Computed values

We ran r2SCAN on sodalite-type Cd4Al6O12S and found that its gap slope with pressure is 40.2 meV/GPa, its calculated gap slope with log volume is -4.36 eV, its calculated least direct gap slope with log volume is -5.40 eV and its hydrostatic bulk modulus is 109 GPa.
When MgPdF6 in R-3 is calculated with r2SCAN, the gap slope with pressure is 42.9 meV/GPa, the calculated gap slope with log volume is -1.53 eV, the calculated least direct gap slope with log volume is -1.53 eV and the hydrostatic bulk modulus is 35.7 GPa.
We ran r2SCAN+rVV10 on C4H9N4Sb in P-1 and found that its gap slope with pressure is -186 meV/GPa, its calculated gap slope with log volume is 1.80 eV, its calculated least direct gap slope with log volume is 1.61 eV and its hydrostatic bulk modulus is 9.7 GPa.
We ran r2SCAN+U on CrSb(PO4)2 in P21/m and found that its gap slope with pressure is 41.4 meV/GPa, its calculated gap slope with log volume is -2.45 eV, its calculated least direct gap slope with log volume is -2.43 eV, its log moment slope with log volume is 0.03 and its hydrostatic bulk modulus is 59.1 GPa.
When Mg2MnSc3S8 in C2/m is calculated with r2SCAN, the gap slope with pressure is -28.2 meV/GPa, the calculated gap slope with log volume is 2.08 eV, the calculated least direct gap slope with log volume is 1.91 eV, the log moment slope with log volume is 0.31 and the hydrostatic bulk modulus is 73.7 GPa.
We ran r2SCAN+rVV10 on Cu2CdSnTe3Se in Cm and found that its gap slope with pressure is 20.8 meV/GPa, its calculated gap slope with log volume is -1.13 eV, its calculated least direct gap slope with log volume is -1.79 eV and its hydrostatic bulk modulus is 54.2 GPa.
We ran r2SCAN on CaCuScTe2S in Cmcm and found that its gap slope with pressure is -45.0 meV/GPa, its calculated gap slope with log volume is 2.47 eV, its calculated least direct gap slope with log volume is 1.76 eV and its hydrostatic bulk modulus is 55.0 GPa.
We ran r2SCAN on BaMoN3 in C2/m and found that its gap slope with pressure is 6.7 meV/GPa, its calculated gap slope with log volume is -0.71 eV, its calculated least direct gap slope with log volume is -0.76 eV and its hydrostatic bulk modulus is 107 GPa.
When zinc-blende GaN is calculated with r2SCAN, the gap slope with pressure is 34.2 meV/GPa, the calculated gap slope with log volume is -6.72 eV, the calculated least direct gap slope with log volume is -6.72 eV and the hydrostatic bulk modulus is 197 GPa. In the lab, GaN (F-43m) shows a pressure slope of the gap of 43 meV/GPa (zincblende). In the lab, GaN (wurtzite, P63mc) shows a bulk modulus of 210 GPa (300 K, adiabatic, from the measured elastic constants).
We ran r2SCAN+U on BaSrLaWO6 in P-1 and found that its gap slope with pressure is -5.7 meV/GPa, its calculated gap slope with log volume is 0.73 eV, its log moment slope with log volume is 0.43 and its hydrostatic bulk modulus is 129 GPa.
We ran r2SCAN+rVV10 on Rb4Ag2SbP in Amm2 and found that its gap slope with pressure is -34.3 meV/GPa, its calculated gap slope with log volume is 0.70 eV, its calculated least direct gap slope with log volume is 0.70 eV and its hydrostatic bulk modulus is 20.4 GPa.
When TiV(PO4)3 in R3c is calculated with r2SCAN, the gap slope with pressure is 7.4 meV/GPa, the calculated gap slope with log volume is -0.50 eV and the hydrostatic bulk modulus is 67.3 GPa.